{"formula": "Sr₃Ni₆Si₂P₄", "sg": "Immm, orthorhombic", "xc": "r2SCAN", "ρλ product along the least favorable axis [×10⁻¹⁶ Ω m²]": 25.0}
{"formula": "ScZr₄", "sg": "Imma, orthorhombic", "xc": "r2SCAN", "ρλ product along the least favorable axis [×10⁻¹⁶ Ω m²]": 43.1}
{"formula": "Ba₂IrSi", "sg": "R3m, rhombohedral", "xc": "r²SCAN+rVV10", "ρλ product along the least favorable axis [×10⁻¹⁶ Ω m²]": 132}
{"formula": "Sr₂MgIn₃", "sg": "Cm, monoclinic", "xc": "r2SCAN", "ρλ product along the least favorable axis [×10⁻¹⁶ Ω m²]": 49.3}
{"formula": "MgPt4In3", "sg": "I4/mmm", "xc": "r2SCAN", "ρλ product along the least favorable axis [×10⁻¹⁶ Ω m²]": 21.0}
{"formula": "SrNiPtSi₂", "sg": "I4̄m2, tetragonal", "xc": "r2SCAN", "ρλ product along the least favorable axis [×10⁻¹⁶ Ω m²]": 13.7}
{"formula": "Hf₄ZnC₂Sb", "sg": "P6̄m2, hexagonal", "xc": "r2SCAN", "ρλ product along the least favorable axis [×10⁻¹⁶ Ω m²]": 37.9}
{"formula": "ScCoAl4", "sg": "Cmcm", "xc": "r2SCAN", "ρλ product along the least favorable axis [×10⁻¹⁶ Ω m²]": 33.2}